{"compound": "monoclinic ZrO2", "space_group": "P21/c", "system": "Cl on O's site next to N on O's site", "method": "HSE", "total magnetisation (charge state +3) [μ_B]": 1, "total magnetisation (charge state 0) [μ_B]": 0, "total magnetisation (charge state -1) [μ_B]": 1}
{"compound": "Bi6MgO8(SO4)2", "space_group": "C2", "system": "lithium-for-magnesium substitution", "method": "r²SCAN with HSE06 band edges", "charge-state transition level (-1/0) referenced to the VBM [eV]": 0.94, "charge-state transition level (-1/0) under the CBM [eV]": 3.36}
{"compound": "Sr3VO5", "space_group": "P4/nbm", "method": "r²SCAN+U", "largest atomic magnetic moment [μ_B]": 0.75, "magnetisation μ_0M [T]": 0.00, "energy of the lowest non-ferromagnetic order relative to the ferromagnetic state [meV per magnetic atom]": -11}
{"compound": "ScGeO", "space_group": "P4/nmm", "method": "optB86b-vdW", "E_f [eV atom⁻¹]": -2.09}
{"compound": "Zr2InSn", "space_group": "P4/mmm", "system": "lead-for-indium substitution, 1 of 8 replaced", "method": "r²SCAN+rVV10", "energy of substitution [eV]": 0.56}
{"compound": "BaMgAu2As2", "space_group": "P-3m1", "method": "AM05", "volume per atom [Å3/atom]": 22.4}
{"compound": "LaMgPtAl", "space_group": "Cmc21", "method": "r²SCAN", "average interband contribution to Im(ε) in the 800–2500 nm range": 36}
{"compound": "double perovskite Sr2YTaO6", "method": "Boltzmann equation in r²SCAN", "relative coherence contribution to the lattice thermal conductivity at 300 K (BTE, r2SCAN) [%]": 15.68, "lattice thermal conductivity anisotropy κ_max/κ_min at 300 K (r2SCAN)": 1.1, "lattice thermal conductivity along the least conductive direction at 300 K (r2SCAN) [W/m·K]": 3.04, "mean fractional phonon linewidth ⟨Γ/ω⟩ at T = 300 K from r²SCAN [%]": 3.1, "BTE-calculated mean phonon thermal conductivity κ_ph at 300 K using the r²SCAN functional [W/m·K]": 3.15}
{"compound": "Ti3PdN", "space_group": "Cmcm", "method": "r²SCAN", "imaginary part of the interband dielectric function at 3 eV": 11, "imaginary part of the interband dielectric function at 5 eV": 9.0}
{"compound": "Sc3RhPdGa3Ge", "space_group": "P-6", "method": "r²SCAN", "V_zz(Pd) [×10²¹ V/m²]": 13.6, "asymmetry parameter of the electric field gradient at Pd": 0.00, "absolute value of eQV_zz/h at the palladium nucleus [MHz]": 216, "highest-frequency Pd NQR line [MHz]": 64.9, "V_zz(Ga) [×10²¹ V/m²]": 6.77, "asymmetry parameter of the electric field gradient at Ga": 0.03}
{"compound": "icosahedral boron arsenide (B6As)", "system": "shear strain of +0.75% between the [0001] and [11-20] directions", "method": "GGA-PBEsol", "remark": "doubtful", "average electron effective mass [mₑ]": 0.34}
{"compound": "tetragonal Pr2O2Te(103) with a bcc V(110) overlayer", "method": "r²SCAN+rVV10 with HSE06 band edges", "remark": "this method failed a lab check: a barrier's change between two metals on one substrate; 4f levels left out", "electron injection barrier [eV]": 0.27, "hole injection barrier [eV]": 1.97}
{"compound": "chondrodite Mg5Si2O8F2", "system": "300 K", "method": "r²SCAN", "lattice component of thermal conductivity (κ_l) [W/m·K]": 9.2, "isotopically pure lattice thermal conductivity [W/m·K]": 9.3, "κ_ph with boundary scattering for 100 nm grains [W/m·K]": 6.3, "lattice contribution to the thermal diffusivity [mm²/s]": 3.3, "isochoric volumetric heat capacity [MJ/(m³ K)]": 2.76, "heat-capacity-weighted relative anharmonic linewidth (% of phonon frequency)": 1.3}
{"compound": "Li3La7Fe2O16", "space_group": "Cm", "method": "r²SCAN", "volume per atom [Å3/atom]": 13.0}
{"compound": "MnAl2I6Br2", "space_group": "C2/m", "method": "r²SCAN+U+rVV10", "E_hull [meV atom⁻¹]": 4, "calculated density [g/cc]": 4.12, "ΔH_f (incl. SOC) [eV atom⁻¹]": -0.874}
{"compound": "MgZnBe4N4", "space_group": "R3m", "method": "r²SCAN", "E_f [eV atom⁻¹]": -0.97}
{"compound": "As0.45Se0.38S0.17 glass", "method": "r²SCAN+rVV10", "remark": "a learned potential made the glass; this method failed its lab check; its conductivities tend to be low", "thermal conductivity at 100 K from Allen-Feldman theory [W/m·K]": 0.138, "thermal conductivity at 150 K from Allen-Feldman theory [W/m·K]": 0.147, "thermal conductivity at 200 K from Allen-Feldman theory [W/m·K]": 0.151, "thermal conductivity at 250 K from Allen-Feldman theory [W/m·K]": 0.153, "thermal conductivity at 400 K from Allen-Feldman theory [W/m·K]": 0.155, "thermal conductivity at 500 K from Allen-Feldman theory [W/m·K]": 0.156}
{"compound": "PbCm2Br2", "space_group": "P-3m1", "method": "r²SCAN+rVV10 shifted to the HSE06 gap", "real part of the refractive index at 589 nm with the electric field perpendicular to c": 1.88, "index of refraction for c-polarized light (589 nm)": 3.23}
{"compound": "In2Ga2AsSb3", "space_group": "P3m1", "method": "Hartree-Fock", "volume per atom [Å3/atom]": 31.6}
{"compound": "chalcopyrite CdSnP2", "method": "PET-OMAD-S (machine-learned potential)", "lattice thermal conductivity at 300 K, averaged over x, y and z [W/m·K]": 17.59, "300 K lattice thermal conductivity (LTC) transverse to the c axis [W/m·K]": 17.66, "c-axis phonon thermal conductivity κ_ph at T = 300 K [W/m·K]": 17.47, "average lattice thermal conductivity of the isotopically pure crystal at 300 K [W/m·K]": 18.52, "expt.": "thermal conductivity 14 W/(m K) (chalcopyrite, 300 K)"}
{"compound": "AgCuCdSiTe4", "space_group": "I-4", "system": "Cu vacancy, in the growth that favours it most", "method": "r²SCAN+rVV10 with HSE06 band edges", "defect formation energy ΔH_D,q (q = 0, E_F = E_V) [eV]": 0.33, "defect formation energy ΔH_D,q (q = -1, E_F = E_V) [eV]": 0.37}
{"compound": "TaNbMn4Sn2", "space_group": "P4/mmm", "system": "double counting: fixed, bands: r2scan, kelvin: 600", "method": "r²SCAN+DMFT at 600 K with a fixed double counting, paramagnetic", "paramagnetic DMFT band gap [eV]": 0.0, "maximum persistent local moment μ_loc (one Cartesian component, paramagnetic DMFT) [μ_B]": 0.80, "largest unscreened (instantaneous) local moment along one axis within DMFT [μ_B]": 2.11}
{"compound": "Zr2Se3S", "space_group": "Pmn21", "method": "r²SCAN+rVV10", "second-order elastic constant C11 [GPa]": 120, "second-order elastic constant C12 [GPa]": 25.8, "second-order elastic constant C13 [GPa]": 8.8, "second-order elastic constant C22 [GPa]": 120, "second-order elastic constant C23 [GPa]": 8.9, "second-order elastic constant C33 [GPa]": 34.4}
{"compound": "Dy3CuSnS7", "space_group": "P63", "method": "r²SCAN", "remark": "without LO-TO splitting", "top zone-centre optical mode [1/cm]": 390}
{"compound": "BaMn4Sb12", "space_group": "Im-3", "method": "r²SCAN+rVV10", "n(Ba 5p) per atom summed over filled states": 6.0, "occupied Ba 5p band center relative to the Fermi level [eV]": -14.17, "n(Mn 3d) per atom summed over filled states": 5.6, "occupied Mn 3d band center relative to the Fermi level [eV]": -3.26, "n(Sb 5s) per atom summed over filled states": 1.8, "occupied Sb 5s band center relative to the Fermi level [eV]": -9.58}
{"compound": "ScAuGa2", "space_group": "P4/mmm", "method": "r²SCAN", "D(E_F) with spin-orbit interaction [per eV per atom]": 0.37}
{"compound": "SrLaIn", "space_group": "P63/mmc", "method": "r²SCAN", "n(La 5d) per atom summed over filled states": 2.4, "occupied La 5d band center relative to the Fermi level [eV]": -1.33, "n(La 4f) per atom summed over filled states": 0.1, "occupied La 4f band center relative to the Fermi level [eV]": -0.81, "n(In 5s) per atom summed over filled states": 1.3, "occupied In 5s band center relative to the Fermi level [eV]": -5.16}
{"compound": "Bi4Si3O12", "space_group": "I-43d", "system": "Ag substituting for Si, 1 in 6", "method": "r²SCAN+rVV10", "net spin magnetic moment per cell [μ_B]": 1, "largest atomic spin magnetic moment [μ_B]": 0.079}
{"compound": "Al2SSe2", "space_group": "Cc", "system": "+2% biaxial strain in the (010) plane, other dimensions held", "method": "r²SCAN", "static k value": 8.0}
{"compound": "EuAg2Zn3", "space_group": "P6/mmm", "system": "151Eu Mössbauer effect", "method": "r²SCAN", "isomer shift (IS) at the Eu site relative to EuF3 [mm/s]": -8.6, "Eu quadrupole interaction eQV_zz [mm/s]": 9.35, "V_zz(Eu) [×10²¹ V/m²]": 7.44, "asymmetry parameter of the electric field gradient at Eu": 0.00}
{"compound": "Mg3HgSe4", "space_group": "P-43m", "method": "r²SCAN and r²SCAN+rVV10", "remark": "signs depend on the cell's orientation", "Pockels coefficient r41 [pm/V]": -4.48}
{"compound": "TiMnCo2Ir2In2", "space_group": "P-4m2", "method": "r²SCAN", "imaginary part of the interband dielectric function at 3 eV": 23, "imaginary part of the interband dielectric function at 5 eV": 9.0}